Simulation summary

Calculations on Cr2S5Sn2 (No. 7) with r2SCAN+rVV10 (remark: the magnetic order is undecided) yield a magnetic moment per formula unit of 6.00 μB. Calculations on Mg3PSb (No. 11) with r2SCAN+rVV10 yield a magnetic moment per formula unit of 0.00 μB. Calculations on F2NaNbO2 (No. 7) with DFT (r2SCAN) yield a magnetic moment per formula unit of 0.00 μB. Calculations on Br2ClSrTl (No. 63) with r2SCAN+rVV10 yield a magnetic moment per formula unit of 0.00 μB. Calculations on CoSi2WZr (No. 119) with BEEF-vdW (remark: another spin order may be lower) yield a magnetic moment per formula unit of 1.35 μB. With PBE+U, we obtain for Co3F12MnRb2 (No. 166) (remark: another spin order may be lower) a magnetic moment per formula unit of 5.99 μB. Calculations on O5W2Zn (No. 65) with DFT (r2SCAN) yield a magnetic moment per formula unit of 0.00 μB. With BLYP, we obtain for CNiO3 (No. 167) (remark: in its own antiferromagnetic order) a magnetic moment per formula unit of 0.00 μB. With r2SCAN+rVV10, we obtain for HgLiS3Sb (No. 9) a magnetic moment per formula unit of 0.00 μB. With DFT-LDA, we obtain for Mn3Sn (No. 194) (remark: other calculations of this phase find no net moment) a magnetic moment per formula unit of 4.99 μB. With DFT (r2SCAN), we obtain for BaSb2 (No. 11) a magnetic moment per formula unit of 0.00 μB. Calculations on RbSiB (C2/m) with DFT (PBEsol) yield a magnetic moment per formula unit of 0.00 μB. Calculations on GdTe3 (No. 63) with rVV10+SOC (remark: other calculations of this phase find no net moment) yield a magnetic moment per formula unit of 6.90 μB. Calculations on Sr8Mn2FeN8 (C2/m) with DFT (r2SCAN) yield a magnetic moment per formula unit of 0.00 μB. With r2SCAN+rVV10, we obtain for PrRbSe4Si (No. 4) (remark: 4f moments left out) a magnetic moment per formula unit of 0.00 μB. With DFT (r2SCAN), we obtain for Y3Zn3In2 (Cmcm) a magnetic moment per formula unit of 0.59 μB. With DFT (r2SCAN), we obtain for As7Ga8Sb (No. 5) a magnetic moment per formula unit of 0.00 μB. With DFT (PBE), we obtain for NaClO4 (I-4) a magnetic moment per formula unit of 0.00 μB. With DFT (r2SCAN), we obtain for BiNi2Si2Ti (No. 31) a magnetic moment per formula unit of 0.00 μB. With DFT (r2SCAN), we obtain for Ca2Ga9NaZn2 (No. 71) a magnetic moment per formula unit of 0.00 μB. With DFT (r2SCAN), we obtain for CoSnAs6O18 (P1) (remark: another spin order may be lower) a magnetic moment per formula unit of 2.99 μB. With r2SCANh, we obtain for Be8BiCd8Ge16P31 (No. 1) a magnetic moment per formula unit of 0.00 μB. With DFT (r2SCAN), we obtain for Li2O9Tc4 (No. 15) a magnetic moment per formula unit of 0.00 μB. With r2SCAN+rVV10, we obtain for RbPbCl3 (Cmcm) a magnetic moment per formula unit of 0.00 μB. With DFT (PBEsol), we obtain for BaCuSi (No. 187) a magnetic moment per formula unit of 0.00 μB. Calculations on GdHfSn (No. 62) with DFT (r2SCAN) yield a magnetic moment per formula unit of 8.68 μB. Calculations on I8Mn3Na (No. 166) with r2SCAN+U+rVV10 yield a magnetic moment per formula unit of 14.00 μB. With DFT (PBE), we obtain for AuLi3N4 (No. 164) a magnetic moment per formula unit of 0.00 μB. With hybrid DFT (HSE06), we obtain for Sn2CrTe2F2 (P-4m2) (remark: not the ground state) a magnetic moment per formula unit of 0.00 μB. Calculations on RbKMgSiTe2Se2 (Cmm2) with r2SCAN+rVV10 yield a magnetic moment per formula unit of 0.00 μB. Calculations on InLaMg3Ni (No. 63) with DFT (PBE) yield a magnetic moment per formula unit of 0.00 μB. Calculations on CuGaTeO6 (P42nm) with r2SCAN+U yield a magnetic moment per formula unit of 0.00 μB.